First-principles data

compound	space group	method	remark	net moment [μB/formula unit]
Mg4MnO5	I4/m	r²SCAN+U	-	0.00
AgTaCl7	C2/m	r²SCAN+rVV10	the magnetic order is undecided	1.00
Sr2Rh3Ir	R-3m	r2SCAN	-	0.86
NaGaTe2	I-42d	PBE	-	0.00
Cs3W2Si2N8	P-4m2	r2SCAN	the magnetic order is undecided	0.89
cesium copper tribromide	Pm-3m	r2SCAN	-	0.00
TaVRuAl	F-43m	r2SCAN	-	2.99
Cu2VOF4	Cmcm	PBE+U	another spin order may be lower	1.00
Ni(UO2)2(PO4)2·12H2O	P-1	r²SCAN+U+rVV10	-	2.00
Cd3SbI2Cl	Pm	r²SCAN+rVV10	-	0.00
ScGe	Cmcm	r²SCAN+rVV10	-	0.00
Ca4Mn3SnO12	P21/m	r²SCAN+U	the magnetic order is undecided	6.0
Ca14PbGe17O48	P1	r2SCAN	-	0.00
InPS4	I-4	r²SCAN+rVV10	-	0.00
dimolybdenum nitride	P63/mmc	r2SCAN	-	0.00
hexalithium uranate	R-3m	r2SCAN	-	0.00